[r2SCAN] YWO₄ (space group Cmmm), using the ScWO₄ cell parameters: density of states within about 0.2 eV of the Fermi level = 0.241 states/eV per atom
[HSE06] NbWC (space group P4/nmm): density of states within about 0.2 eV of the Fermi level = 0.422 states/eV per atom